Simulation summary

C₁₂H₁₄Cl₂P₂O₈ (P1̄) was studied in r2SCAN+D3(BJ), where its volume of the conventional unit cell (38 atoms) equals 402.4 Å³. wurtzite cadmium(II) selenide (P6₃mc) was studied in PBE, where its volume of the conventional unit cell (Z = 2) equals 119.4 Å³.